Ca6TeO6(O2)3 (space group R-3) by r2SCAN → volume of the conventional unit cell (hexagonal axes) 772.9 Å³, number of atoms in the cell 57, volume per atom 13.56 Å³
Hf9MnO20 (space group C2/m) by PBE+U → volume of the conventional unit cell (Z = 2) 744.0 Å³